Computed values

Formula; Symmetry; Case; Theory; Remark; Result
orthorhombic Cu2GeSe3; Imm2; neutral Ge vacancy, Ge-rich; r2SCAN meta-GGA; -; unrelaxed formation energy E_f 1.83 eV
CaAuBi; F-43m; neutral Ca vacancy, Ca-rich; r2SCAN+rVV10; -; unrelaxed formation energy E_f 3.05 eV
CaLa2Cu2O6; I4/mmm; neutral La vacancy, La-rich; r2SCAN meta-GGA; -; unrelaxed formation energy E_f 12.44 eV
TiAl4O8; #12; neutral Ti vacancy, Ti-rich; r2SCAN meta-GGA; -; "unrelaxed formation energy E_f 17.52 eV; change in net magnetisation 2 μ_B"
wolframite-type WMgO4; -; neutral O vacancy, site 4g at 0.28 0.39 0.06, O-rich; r2SCAN meta-GGA; -; "unrelaxed formation energy E_f 5.81 eV; change in net magnetisation 0.0 μ_B"
V2Ba2O7; #2; neutral vanadium vacancy, site 2i at 0.23 0.4 0.6, V-rich; r2SCAN meta-GGA; -; "unrelaxed formation energy E_f 16.77 eV; change in net magnetisation 1 μ_B"
wolframite-type ScNbO4; P2/c; neutral Sc vacancy, Sc-rich; r2SCAN meta-GGA; -; "unrelaxed formation energy E_f 16.45 eV; change in net magnetisation 1 μ_B"
Cr2Ag2O7; #2; neutral O vacancy, site 2i at 0.39 0.44 0.67, O-rich; r2SCAN meta-GGA; -; "unrelaxed formation energy E_f 3.61 eV; change in net magnetisation 2 μ_B"
Ru3Al2B2; Cmmm; neutral B vacancy, B-rich; r2SCAN meta-GGA; -; "unrelaxed formation energy E_f -0.88 eV; change in net magnetisation 0.0 μ_B"
PdCa2Ge3; #191; neutral Ge vacancy, Ge-rich; r2SCAN meta-GGA; -; "unrelaxed formation energy E_f 2.04 eV; change in net magnetisation 0.0 μ_B"
SbSiSe3; #148; neutral Si vacancy, Si-rich; r2SCAN+rVV10; -; "unrelaxed formation energy E_f 3.88 eV; change in net magnetisation 0.0 μ_B"
AlKH4P4O14; #2; neutral P vacancy, site 2i at 0.32 0.24 0.32, P-rich; r2SCAN+rVV10; -; "unrelaxed formation energy E_f 16.43 eV; change in net magnetisation 1 μ_B"
epsilon-InAu3; -; neutral In vacancy, In-rich; r2SCAN meta-GGA; ends as Au on In's site beside a vacancy of Au; unrelaxed formation energy E_f 1.37 eV
MgB9N; #166; neutral Mg vacancy, Mg-rich; r2SCAN meta-GGA; -; unrelaxed formation energy E_f 3.65 eV
Al2Ge2O7; #15; neutral Al vacancy, Al-rich; r2SCAN meta-GGA; -; "unrelaxed formation energy E_f 14.49 eV; change in net magnetisation 3 μ_B"
tetragonal zircon VBiO4; -; neutral Bi vacancy, Bi-rich; r2SCAN meta-GGA; -; "unrelaxed formation energy E_f 9.97 eV; change in net magnetisation 1 μ_B"